crystal, symmetry, method, result
IrHfLiGe, "F-43m, no. 216", DFT (LDA), "stiffness matrix element C44 113.9 GPa; Poisson's ratio (Voigt–Reuss–Hill average) 0.307; speed of sound (longitudinal, polycrystalline) 4.685 km/s; polycrystalline shear wave velocity 2.472 km/s; Debye characteristic temperature from elastic data 337.4 K"
ordered In0.375Al0.625P0.75Sb0.25, "R3m, no. 160", PET-MAD-S 1.6 (machine-learned potential), "stiffness matrix element C44 30.81 GPa; Poisson's ratio (Voigt–Reuss–Hill average) 0.283; Vickers hardness (empirical model) 5.098 GPa; speed of sound (longitudinal, polycrystalline) 5.377 km/s; polycrystalline shear wave velocity 2.958 km/s; Debye characteristic temperature from elastic data 338.2 K"
In4Sb3Se, I-42m, SevenNet-0 (machine-learned potential), "stiffness matrix element C44 8.87 GPa; Poisson's ratio (Voigt–Reuss–Hill average) 0.383; speed of sound (longitudinal, polycrystalline) 2.921 km/s; polycrystalline shear wave velocity 1.273 km/s; Debye characteristic temperature from elastic data 129.4 K"
Al7PSb6, "I-4m2, no. 119", SevenNet-0 (machine-learned potential), "stiffness matrix element C44 22.74 GPa; Poisson's ratio (Voigt–Reuss–Hill average) 0.337; Vickers hardness (empirical model) 2.998 GPa; speed of sound (longitudinal, polycrystalline) 4.521 km/s; polycrystalline shear wave velocity 2.244 km/s; Debye characteristic temperature from elastic data 245.2 K"
AlPdMg4, "I422, no. 97", EAM (force field), stiffness matrix element C44 26.74 GPa; Poisson's ratio (Voigt–Reuss–Hill average) 0.429
Fe3NiN, Pm-3m, DFT-PBEsol, "stiffness matrix element C44 61.49 GPa; maximum local spin moment 2.228 μ_B; Poisson's ratio (Voigt–Reuss–Hill average) 0.290; speed of sound (longitudinal, polycrystalline) 5.696 km/s; polycrystalline shear wave velocity 3.100 km/s; Debye characteristic temperature from elastic data 474.0 K"
Ag3Nb, "P4/nmm, no. 129", PET-OMat-S (machine-learned potential), stiffness matrix element C44 47.84 GPa; Poisson's ratio (Voigt–Reuss–Hill average) 0.404
SrMgAgSi2, I-4m2, PET-OMat-S (machine-learned potential), "stiffness matrix element C44 51.58 GPa; Poisson's ratio (Voigt–Reuss–Hill average) 0.201; speed of sound (longitudinal, polycrystalline) 5.218 km/s; polycrystalline shear wave velocity 3.191 km/s; Debye characteristic temperature from elastic data 378.6 K"
Pt3Nb2, "I4/mmm, no. 139", PET-OMAD-S (machine-learned potential), "stiffness matrix element C44 121.6 GPa; Poisson's ratio (Voigt–Reuss–Hill average) 0.298; speed of sound (longitudinal, polycrystalline) 4.673 km/s; polycrystalline shear wave velocity 2.505 km/s; Debye characteristic temperature from elastic data 332.7 K"
cadmium silicon arsenide (CdSiAs2), "P-4m2, no. 115", PET-OMAD-S (machine-learned potential), "stiffness matrix element C44 37.24 GPa; Poisson's ratio (Voigt–Reuss–Hill average) 0.317; speed of sound (longitudinal, polycrystalline) 4.466 km/s; polycrystalline shear wave velocity 2.312 km/s; Debye characteristic temperature from elastic data 267.6 K"
Mo4C3, "R3m, no. 160", SevenNet-0 (machine-learned potential), "stiffness matrix element C44 75.67 GPa; Poisson's ratio (Voigt–Reuss–Hill average) 0.389; speed of sound (longitudinal, polycrystalline) 5.987 km/s; polycrystalline shear wave velocity 2.548 km/s; Debye characteristic temperature from elastic data 380.2 K"
In4NSb3, I-42m, DFT-r2SCAN, "stiffness matrix element C44 32.08 GPa; Poisson's ratio (Voigt–Reuss–Hill average) 0.309; speed of sound (longitudinal, polycrystalline) 3.865 km/s; polycrystalline shear wave velocity 2.033 km/s; Debye characteristic temperature from elastic data 220.4 K"
TaNb3CN3, P4mm, PET-OMat-S (machine-learned potential), "stiffness matrix element C44 63.56 GPa; Poisson's ratio (Voigt–Reuss–Hill average) 0.324; speed of sound (longitudinal, polycrystalline) 6.903 km/s; polycrystalline shear wave velocity 3.523 km/s; Debye characteristic temperature from elastic data 526.7 K"
Hf2MnPd, Fm-3m, DFT-r2SCAN, "stiffness matrix element C44 59.20 GPa; Poisson's ratio (Voigt–Reuss–Hill average) 0.344; speed of sound (longitudinal, polycrystalline) 4.405 km/s; polycrystalline shear wave velocity 2.148 km/s; Debye characteristic temperature from elastic data 280.6 K"
TaNb2As, I-4, PET-OMAD-S (machine-learned potential), "stiffness matrix element C44 59.55 GPa; Poisson's ratio (Voigt–Reuss–Hill average) 0.344; speed of sound (longitudinal, polycrystalline) 4.966 km/s; polycrystalline shear wave velocity 2.424 km/s; Debye characteristic temperature from elastic data 315.5 K"
InZnLa4, "P4/mmm, no. 123", PET-MAD-S 1.6 (machine-learned potential), "stiffness matrix element C44 21.77 GPa; Poisson's ratio (Voigt–Reuss–Hill average) 0.314; speed of sound (longitudinal, polycrystalline) 2.313 km/s; polycrystalline shear wave velocity 1.204 km/s; Debye characteristic temperature from elastic data 127.3 K"
Al3CuRh2, "P4/mmm, no. 123", SevenNet-l3i5 (machine-learned potential), "stiffness matrix element C44 70.51 GPa; Poisson's ratio (Voigt–Reuss–Hill average) 0.427; speed of sound (longitudinal, polycrystalline) 5.339 km/s; polycrystalline shear wave velocity 1.910 km/s; Debye characteristic temperature from elastic data 271.6 K"
ordered In0.5Ga0.5Te, "I4/mcm, no. 140", DFT-PBEsol, "stiffness matrix element C44 20.61 GPa; Poisson's ratio (Voigt–Reuss–Hill average) 0.237; speed of sound (longitudinal, polycrystalline) 2.877 km/s; polycrystalline shear wave velocity 1.690 km/s; Debye characteristic temperature from elastic data 182.8 K"
TiPtAu, P4/nmm, PET-OMat-S (machine-learned potential), stiffness matrix element C44 74.22 GPa; Poisson's ratio (Voigt–Reuss–Hill average) 0.346
ordered Hg0.25Zn0.75S0.75Se0.25, "R3m, no. 160", Stillinger-Weber (force field), "stiffness matrix element C44 23.78 GPa; Poisson's ratio (Voigt–Reuss–Hill average) 0.347; speed of sound (longitudinal, polycrystalline) 4.683 km/s; polycrystalline shear wave velocity 2.265 km/s; Debye characteristic temperature from elastic data 271.4 K"
GaRhNbLi, "F-43m, no. 216", DFT-PBEsol, "stiffness matrix element C44 121.6 GPa; Poisson's ratio (Voigt–Reuss–Hill average) 0.289; speed of sound (longitudinal, polycrystalline) 5.852 km/s; polycrystalline shear wave velocity 3.188 km/s; Debye characteristic temperature from elastic data 439.8 K"
PdCoSi, "F-43m, no. 216", DFT-r2SCAN, "stiffness matrix element C44 49.01 GPa; Poisson's ratio (Voigt–Reuss–Hill average) 0.344; speed of sound (longitudinal, polycrystalline) 5.958 km/s; polycrystalline shear wave velocity 2.903 km/s; Debye characteristic temperature from elastic data 407.2 K"
Sn6AuCo, "R-3, no. 148", SevenNet-0 (machine-learned potential), "stiffness matrix element C44 9.89 GPa; Poisson's ratio (Voigt–Reuss–Hill average) 0.429; speed of sound (longitudinal, polycrystalline) 3.024 km/s; polycrystalline shear wave velocity 1.066 km/s; Debye characteristic temperature from elastic data 123.5 K"
BiSr2LiO, "P4/mmm, no. 123", SevenNet-0+D3(BJ) (machine-learned potential), "stiffness matrix element C44 32.22 GPa; Poisson's ratio (Voigt–Reuss–Hill average) 0.270; speed of sound (longitudinal, polycrystalline) 3.844 km/s; polycrystalline shear wave velocity 2.159 km/s; Debye characteristic temperature from elastic data 249.4 K"